Simulation summary

- tetragonal Cs2HfBr5I (I4mm): PET-OMat-S+D3(BJ) (machine-learned potential) conventional cell volume (Z = 2) 671.8 Å³, volume per atom 37.32 Å³
- tetragonal RbLiSe (P4/nmm): LDA conventional cell volume 146.5 Å³, number of atoms in the cell 6